Mn2Fe3Al4 [P-3m1]; mBEEF (remark: doubtful: the cells may be in different spin or electronic states, so their differences needn't come from the stated change); magnetic moment: 11.98 μB per formula unit